{"compound": "Cu2FeGeSe4", "space_group": "I-42m", "method": "DFT (r2SCAN)", "magnetization M [Bohr magnetons per atom]": 0.00}